Computed values

Q: What does r2SCAN give for Sc4Rh2InGa [R-3m]?
A: The interband ε2 at 3 eV is 13 and the interband ε2 at 5 eV is 10.

Q: What does r2SCAN+rVV10 with HSE06 band edges give for gallium replacing tin (GaSn) in 4H-SnS2 [P6_3mc]?
A: The 0–0 transition energy for electron capture starting from charge state 0 is 1.40 eV, the Franck-Condon shift dFC for capture of an electron by a center of charge 0 is 0.56 eV, the ⟨ħω⟩ (e⁻ capture, initial q = 0) is 25 meV, the lower bound on the Huang–Rhys factor S for electron capture in charge state 0 is 22.2, the classical CC-diagram barrier to nonradiative electron trapping by a defect of charge 0 is 0.31 eV and the photoluminescence peak energy for radiative recombination of a conduction-band electron with the defect in charge state 0 is 0.84 eV.

Task: estimate the r2SCAN+SOC result for ZrS [I4_1md].
Answer: spin-orbit-induced spin splitting in the valence band 71 meV and CB spin splitting 43 meV

Q: What does HSE06 give for ZnMnO3 [R-3]?
A: The calculated band-gap energy is 3.36 eV.

Task: estimate the r2SCAN result for IrSnPb [P4/nmm] (1 + 1 superlattice).
Answer: enthalpy of formation -0.13 eV atom⁻¹

Task: estimate the r2SCAN result for the (131) surface of Mg2SbN3 [C2/m].
Answer: surface energy γ 1.18 J/m^2

Q: What does r2SCAN give for AgMgPt2O6 [Cmmm] (at T = 600 K)?
A: The median phonon group velocity (heat-carrying modes, κ_max direction) is 2.7 km/s and the τ_median of heat carriers along the axis of largest κ is 5.8 ps.

Q: What does r2SCAN give for K20NaGe5O4 [F-43m]?
A: The atomic volume is 41.1 A^3/atom.

Q: What does r2SCAN give for YBiO4 [P2_1/c] (at T = 600 K)?
A: The lattice thermal conductivity κL of an individual 100 nm crystallite along the a axis is 1.2 W m⁻¹ K⁻¹, the lattice contribution to the thermal conductivity along b within one grain of size 100 nm is 1.5 W m⁻¹ K⁻¹ and the intragranular κ_lat along the c axis (grain size 100 nm) is 1.6 W m⁻¹ K⁻¹.

Task: estimate the r2SCAN+U result for CaMoF6 [R-3].
Answer: net magnetization 0.25 μ_B/atom

Task: estimate the r2SCAN result for Ga2GeS [I-42d].
Answer: net magnetization 0.00 μ_B/atom

Task: estimate the r2SCAN+rVV10 result for Rb2BaPa2S7 [I4/mmm].
Answer: calculated minimum vertical gap between the valence and conduction bands 1.72 eV and calculated band gap including spin-orbit coupling 1.45 eV